Computed values

According to DFT (r2SCAN), tetragonal Ag1 Re2 Zn1 (space group P4/mmm) has a unit cell volume of 60.08 Å³ and a number of atoms in the cell of 4.
At the DFT (r2SCAN) level, orthorhombic Ir2 Mg1 Sn2 (space group Pmmn) shows a unit cell volume (Z = 2) of 188.2 Å³.